{"formula": "Al5P4As", "sg": "I-4m2", "xc": "GFN1-xTB (tight binding)", "frequency of the lowest Γ-point optical mode (negative values denote imaginary frequencies) [cm⁻¹]": 70.66}
{"formula": "AuAlI4", "sg": "I-4", "xc": "N12", "frequency of the lowest Γ-point optical mode (negative values denote imaginary frequencies) [cm⁻¹]": 14.73, "average high-frequency dielectric constant": 4.069, "direction-averaged n(0)": 2.017, "extraordinary minus ordinary refractive index": 0.075}
{"formula": "Mg6IrRh2", "sg": "P-3m1", "xc": "PET-OMAD-S (machine-learned potential)", "frequency of the lowest Γ-point optical mode (negative values denote imaginary frequencies) [cm⁻¹]": 71.06}
{"formula": "Al4AsSb3", "sg": "P-4m2", "case": "uniaxial [100] strain of +1%", "xc": "r²SCAN", "frequency of the lowest Γ-point optical mode (negative values denote imaginary frequencies) [cm⁻¹]": 63.64, "average lattice thermal conductivity at 300 K [W/m·K]": 40.23, "phonon thermal conductivity perpendicular to the c-axis at 300 K [W/m·K]": 43.95, "phonon thermal conductivity along the c-axis at 300 K [W/m·K]": 32.81, "κl,avg (300 K, no isotope scattering) [W/m·K]": 41.62}
{"formula": "Hg2Zn3S5", "sg": "R3m", "case": "uniaxial [11-20] strain of -1%", "xc": "GGA-PBEsol", "frequency of the lowest Γ-point optical mode (negative values denote imaginary frequencies) [cm⁻¹]": 22.79}
{"formula": "LaBiO2Te", "sg": "I4mm", "case": "on the lattice of LaYO2Te", "xc": "GGA-PBEsol", "frequency of the lowest Γ-point optical mode (negative values denote imaginary frequencies) [cm⁻¹]": 65.70}
{"formula": "CH4", "sg": "I-43m", "case": "at 0.5 GPa", "xc": "PET-OMat-S+D3(BJ) (machine-learned potential)", "frequency of the lowest Γ-point optical mode (negative values denote imaginary frequencies) [cm⁻¹]": 200.5}
{"formula": "HfGeO4", "sg": "Pmn2_1", "xc": "GGA-PBEsol", "frequency of the lowest Γ-point optical mode (negative values denote imaginary frequencies) [cm⁻¹]": -52.15, "average high-frequency dielectric constant": 5.372, "direction-averaged n(0)": 2.318}
{"formula": "Tl2AgRhH6", "sg": "P-3m1", "xc": "GGA-PBEsol", "frequency of the lowest Γ-point optical mode (negative values denote imaginary frequencies) [cm⁻¹]": -171.7, "average high-frequency dielectric constant": 8.493, "direction-averaged n(0)": 2.914}
{"formula": "YScInN3", "sg": "P3m1", "xc": "GGA-PBEsol", "frequency of the lowest Γ-point optical mode (negative values denote imaginary frequencies) [cm⁻¹]": 104.1, "average high-frequency dielectric constant": 9.373, "direction-averaged n(0)": 3.062}
{"formula": "CaCuP", "sg": "P63/mmc", "xc": "PET-MAD-S 1.6 (machine-learned potential)", "frequency of the lowest Γ-point optical mode (negative values denote imaginary frequencies) [cm⁻¹]": 104.1}
{"formula": "Ag2TiSe3", "sg": "Imm2", "case": "at the lattice parameters of Ag2SnSe3", "xc": "r²SCAN", "frequency of the lowest Γ-point optical mode (negative values denote imaginary frequencies) [cm⁻¹]": 37.61}
{"formula": "BaHgAsH", "sg": "P4/nmm", "case": "-1.5% (001) biaxial strain, out-of-plane dimension fixed", "xc": "HSE03", "remark": "doubtful: it relaxed to a cell whose proportions differ from the given one's by over 8%", "frequency of the lowest Γ-point optical mode (negative values denote imaginary frequencies) [cm⁻¹]": 11.34}
{"formula": "AlB2-type VB2", "sg": "P6/mmm", "case": "+3% uniaxial strain along [0001], other dimensions held", "xc": "HSE", "frequency of the lowest Γ-point optical mode (negative values denote imaginary frequencies) [cm⁻¹]": 464.1}
{"formula": "HgZn3Se4", "sg": "P-43m", "xc": "PET-OMAD-S (machine-learned potential)", "frequency of the lowest Γ-point optical mode (negative values denote imaginary frequencies) [cm⁻¹]": 39.24}
{"formula": "ZrReSe3Te", "sg": "P3m1", "case": "4 GPa", "xc": "rVV10", "frequency of the lowest Γ-point optical mode (negative values denote imaginary frequencies) [cm⁻¹]": 26.70}
{"formula": "rock-salt CsF", "sg": "Fm-3m", "case": "-0.8% uniaxial strain along [001]", "xc": "GGA-PBEsol", "frequency of the lowest Γ-point optical mode (negative values denote imaginary frequencies) [cm⁻¹]": 115.4}
{"formula": "KTlS5", "sg": "Cm", "xc": "GGA-PBEsol", "frequency of the lowest Γ-point optical mode (negative values denote imaginary frequencies) [cm⁻¹]": 41.80, "average high-frequency dielectric constant": 6.014, "direction-averaged n(0)": 2.452}
{"formula": "Y4AsP2Se", "sg": "P2/m", "case": "+1.5% (001) biaxial strain, out-of-plane dimension fixed", "xc": "GGA-PBEsol", "frequency of the lowest Γ-point optical mode (negative values denote imaginary frequencies) [cm⁻¹]": 100.3}
{"formula": "InAl3AsSb3", "sg": "Cm", "case": "+1% biaxial strain in the (001) plane", "xc": "SevenNet-0 (machine-learned potential)", "frequency of the lowest Γ-point optical mode (negative values denote imaginary frequencies) [cm⁻¹]": 48.66}
{"formula": "Ti2CoAl3", "sg": "P4/mmm", "case": "at the lattice parameters of Mn2CoAl3", "xc": "HISS", "frequency of the lowest Γ-point optical mode (negative values denote imaginary frequencies) [cm⁻¹]": 152.0}
{"formula": "YZr5Al4", "sg": "P4/mmm", "xc": "GGA-PBEsol", "frequency of the lowest Γ-point optical mode (negative values denote imaginary frequencies) [cm⁻¹]": 48.24}
{"formula": "MoAl2Cu", "sg": "P4/mmm", "xc": "EAM (force field)", "remark": "doubtful: it relaxed to a cell whose proportions differ from the given one's by over 8%", "frequency of the lowest Γ-point optical mode (negative values denote imaginary frequencies) [cm⁻¹]": 85.70}
{"formula": "Cd3PbSe4", "sg": "R3m", "xc": "SevenNet-0 (machine-learned potential)", "frequency of the lowest Γ-point optical mode (negative values denote imaginary frequencies) [cm⁻¹]": 18.60}
{"formula": "Rb2AuCl", "sg": "R3m", "xc": "GGA-PBEsol", "frequency of the lowest Γ-point optical mode (negative values denote imaginary frequencies) [cm⁻¹]": 51.17, "average high-frequency dielectric constant": 3.207, "direction-averaged n(0)": 1.791, "extraordinary minus ordinary refractive index": -0.062}
{"formula": "LaNiIn2Si", "sg": "Imm2", "xc": "HSE", "frequency of the lowest Γ-point optical mode (negative values denote imaginary frequencies) [cm⁻¹]": 24.66}
{"formula": "MgCd2PbSSe3", "sg": "Pm", "xc": "r²SCAN", "frequency of the lowest Γ-point optical mode (negative values denote imaginary frequencies) [cm⁻¹]": 30.84}
{"formula": "TiMo5", "sg": "Cmmm", "xc": "PET-OMat-S (machine-learned potential)", "frequency of the lowest Γ-point optical mode (negative values denote imaginary frequencies) [cm⁻¹]": 179.8}
{"formula": "ZnTe", "sg": "R-3m", "xc": "rev-vdW-DF2", "frequency of the lowest Γ-point optical mode (negative values denote imaginary frequencies) [cm⁻¹]": 25.21, "average lattice thermal conductivity at 300 K [W/m·K]": 3.728, "phonon thermal conductivity perpendicular to the c-axis at 300 K [W/m·K]": 5.139, "κl,avg (300 K, no isotope scattering) [W/m·K]": 3.785, "measured": "ZnTe (cubic, F-43m): thermal conductivity 0.18 W/(cm K) (300 K)"}
{"formula": "CsTlCu2Br3Cl", "sg": "P1", "xc": "r²SCAN", "frequency of the lowest Γ-point optical mode (negative values denote imaginary frequencies) [cm⁻¹]": 19.62, "average high-frequency dielectric constant": 3.420, "direction-averaged n(0)": 1.849}
{"formula": "MgCd2HgSeTe3", "sg": "Cm", "xc": "HSE", "frequency of the lowest Γ-point optical mode (negative values denote imaginary frequencies) [cm⁻¹]": 27.50}
{"formula": "TlNbOBr4", "sg": "C2", "case": "+3.6% shear, axes [010] and [100]", "xc": "r²SCAN+rVV10", "frequency of the lowest Γ-point optical mode (negative values denote imaginary frequencies) [cm⁻¹]": 30.08}